At the PBEsol+DMFT at 600 K with a fixed double counting level, A15 Nb3Ga (Pm-3n, cubic) (double counting: fixed, bands: pbesol, kelvin: 600) shows a minimum of the magnetic-ion character at the VBM and at the CBM (DMFT, 0 if gapless or if the gap is set by a wide band) of 0.00 %.

According to PBEsol+DMFT at 600 K with a fixed double counting, NiRh2Te4 (C2/m, monoclinic) has a minimum of the magnetic-ion character at the VBM and at the CBM (DMFT, 0 if gapless or if the gap is set by a wide band) of 0.00 %.

At the PBEsol+DMFT at 600 K with a fixed double counting level, CrMn7BeAl3B8 (Pmm2, orthorhombic) (double counting: fixed, bands: pbesol, kelvin: 600) shows a minimum of the magnetic-ion character at the VBM and at the CBM (DMFT, 0 if gapless or if the gap is set by a wide band) of 0.00 %.

At the r2SCAN+DMFT at 600 K with a fixed double counting level, CaFeC2 (Amm2, orthorhombic) (double counting: fixed, bands: r2scan, kelvin: 600) shows a minimum of the magnetic-ion character at the VBM and at the CBM (DMFT, 0 if gapless or if the gap is set by a wide band) of 0.00 %.

According to r2SCAN+DMFT at 600 K with a fixed double counting, Fe5Al4Si (P4/mmm) (double counting: fixed, bands: r2scan, kelvin: 600) has a minimum of the magnetic-ion character at the VBM and at the CBM (DMFT, 0 if gapless or if the gap is set by a wide band) of 0.00 % and a mean persistent Fe moment (DMFT) of 0.85 Bohr magnetons.

At the r2SCAN+DMFT at 600 K with a fixed double counting level, TiFe3As4 (Pm, monoclinic) (double counting: fixed, bands: r2scan, kelvin: 600) shows a minimum of the magnetic-ion character at the VBM and at the CBM (DMFT, 0 if gapless or if the gap is set by a wide band) of 0.00 %.

According to PBEsol+DMFT at 600 K with a fixed double counting, VMn (Pm-3m) (double counting: fixed, bands: pbesol, kelvin: 600) has a minimum of the magnetic-ion character at the VBM and at the CBM (DMFT, 0 if gapless or if the gap is set by a wide band) of 0.00 %.